ZnTe(100)/PbS(100) heterointerface / r²SCAN+rVV10 with HSE06 band edges / valence band offset (ZnTe relative to PbS): 0.149 eV / conduction band offset (ZnTe relative to PbS): 1.74 eV
Ca₂Nb₂O₇(110)/Gd₂Ti₂O₇(110) heterointerface / r²SCAN+rVV10 with HSE06 band edges (remark: 4f levels left out) / valence band offset (Ca₂Nb₂O₇ relative to Gd₂Ti₂O₇): 1.37 eV / conduction band offset (Ca₂Nb₂O₇ relative to Gd₂Ti₂O₇): -0.192 eV
C2/m BaBiO3(10-1) on P21/c SrBiO3(10-1) / r²SCAN+rVV10 with HSE06 band edges / valence band offset (BaBiO₃ relative to SrBiO₃): 0.199 eV / conduction band offset (BaBiO₃ relative to SrBiO₃): -0.303 eV
AlSb(100)/CuAlTe₂(001) heterointerface, fit 4 / DFT-HSE06 (remark: not checked against measurements) / valence band offset (AlSb relative to CuAlTe₂): -0.08 eV / conduction band offset (AlSb relative to CuAlTe₂): -0.64 eV
F-43m AlAs(110) on P-4m2 AlInP2(112) [zincblende (110)] / r²SCAN+rVV10 with dielectric-dependent hybrid r²SCAN band edges (remark: not checked against measurements) / valence band offset (AlAs relative to AlInP₂): 0.10 eV / conduction band offset (AlAs relative to AlInP₂): -0.03 eV
Fm-3m ZrO2(110) on P-3m1 SrMg2As2(10-11) / r²SCAN+rVV10 with HSE06 band edges / valence band offset (ZrO₂ relative to SrMg₂As₂): -3.60 eV / conduction band offset (ZrO₂ relative to SrMg₂As₂): -0.46 eV
CuGaS₂(110)/LaSb₅O₁₂(101̄4) heterointerface / r²SCAN+rVV10 with HSE06 band edges / valence band offset (CuGaS₂ relative to LaSb₅O₁₂): 1.21 eV / conduction band offset (CuGaS₂ relative to LaSb₅O₁₂): -1.31 eV
AlF₃(011̄2)/Si₂N₂O(110) heterointerface / r²SCAN+rVV10 with HSE06 band edges / valence band offset (AlF₃ relative to Si₂N₂O): -3.91 eV / conduction band offset (AlF₃ relative to Si₂N₂O): 0.187 eV
K₂O(110)/MgF₂(110) heterointerface, fit 2 / r²SCAN+rVV10 with HSE06 band edges / valence band offset (K₂O relative to MgF₂): 3.85 eV / conduction band offset (K₂O relative to MgF₂): -2.57 eV
Sr₂Nb₂O₇(010)/AlInP₂(100) [zincblende (110)] heterointerface / r²SCAN+rVV10 with HSE06 band edges / valence band offset (Sr₂Nb₂O₇ relative to AlInP₂): -3.72 eV / conduction band offset (Sr₂Nb₂O₇ relative to AlInP₂): -1.85 eV
P-3m1 MgCl2(0001) on P63/mmc YCuO2(11-20) / r²SCAN+rVV10 with HSE06 band edges / valence band offset (MgCl₂ relative to YCuO₂): -4.51 eV / conduction band offset (MgCl₂ relative to YCuO₂): -1.43 eV
cubic CuI(110)/InAs(110) heterointerface / r²SCAN+rVV10 (remark: not checked against measurements) / valence band offset (CuI relative to InAs): 0.39 eV / conduction band offset (CuI relative to InAs): 1.89 eV
Ba₂SnO₄(001)/hexagonal CdS(101̄0) heterointerface / r²SCAN+rVV10 with HSE06 band edges / valence band offset (Ba₂SnO₄ relative to CdS): -0.771 eV / conduction band offset (Ba₂SnO₄ relative to CdS): 1.46 eV
CaZn₂P₂(0001)/trigonal La₂O₃(0001) heterointerface / r²SCAN+rVV10 with HSE06 band edges / valence band offset (CaZn₂P₂ relative to La₂O₃): 3.24 eV / conduction band offset (CaZn₂P₂ relative to La₂O₃): -0.54 eV
LaYO₃(100)/CdSnAs₂(110) heterointerface / r²SCAN+rVV10 with HSE06 band edges / valence band offset (LaYO₃ relative to CdSnAs₂): -2.50 eV / conduction band offset (LaYO₃ relative to CdSnAs₂): 3.66 eV
MgMoN₂(101̄2)/Ge(100) heterointerface / r²SCAN+rVV10 with HSE06 band edges / valence band offset (MgMoN₂ relative to Ge): 0.0704 eV / conduction band offset (MgMoN₂ relative to Ge): 0.679 eV